Calculated properties

formula; symmetry; theory; κ-weighted median phonon MFP (r2SCAN, BTE, 300 K) [nm]; four-phonon scattering rate of heat-carrying phonons normalized to their total rate at room temperature (Boltzmann equation, r2SCAN functional) [%]
Y2NpO6; Immm; r2SCAN+rVV10; 39.1; 3.3
monoclinic Cu2GaS3; Cc; r²SCAN; 247.1; 14.8
Ga2BiSb; I-42d; r2SCAN+rVV10; 307.4; 25.9
rhombohedral Ce3VO6; R-3; r²SCAN; 70.1; 2.7
Ca5Ga6O14; Cmc21; r²SCAN; 27.5; 12.5